DFT results

HSE06+D3 run on As2Se3 (P-3m1), at 2 GPa finished: lattice constant a = 3.702 Å, lattice constant c = 9.279 Å, density = 5.831 g/cm³, mean distance to the nearest neighbour = 2.616 Å, shortest distance from Se to its first shell of neighbours = 2.582 Å, longest distance from Se to its first shell of neighbours = 2.750 Å [expt.: As2Se3 (amorphous) at ambient pressure: density = 4.63 g/cm³]
r²SCAN+rVV10 run on triclinic YGaI₂Cl₂ (P1̄) finished: lattice constant a = 7.816 Å, lattice constant b = 8.043 Å, lattice constant c = 8.354 Å, density = 3.824 g/cm³, mean distance to the nearest neighbour = 2.814 Å, shortest distance from Ga to its first shell of neighbours = 2.936 Å
DFT-PBE run on Cu2ZnSnSe4 (I-42m) finished: lattice constant a = 5.764 Å, lattice constant c = 11.520 Å [expt.: a = 5.681, c = 11.34 Å (stannite, 300 K)]
r²SCAN+D3(BJ) run on Sn4PtS8Se2 (Cm) finished: lattice constant a = 22.21 Å, lattice constant b = 3.673 Å, lattice constant c = 8.768 Å
DFT-HSE06 run on monoclinic KZn₄(BO₃)₃ (P2/c) finished: lattice constant a = 6.970 Å, lattice constant c = 12.710 Å, cell angle β = 94.03 degrees
DFT-r2SCAN run on rocksalt YP (Fm3̄m), Te_P center, 1-in-16 replacement finished: lattice constant a = 5.712 Å, mean distance from the doped site to its 6 nearest neighbours = 2.991 Å, change in volume per atom = 1.647 %
DFT-PBEsol run on orthorhombic ScTaO₄ (Cmmm), +2% uniaxial strain parallel to [010] finished: lattice constant a = 6.663 Å, lattice constant b = 6.989 Å, lattice constant c = 3.096 Å, density = 6.677 g/cm³, mean distance to the nearest neighbour = 1.999 Å, shortest distance from Sc to its first shell of neighbours = 2.067 Å
DFT-PBEsol run on NbGeTe₄, 2D slab finished: lattice constant a = 3.685 Å, lattice constant b = 10.92 Å, height between the outermost atoms = 7.325 Å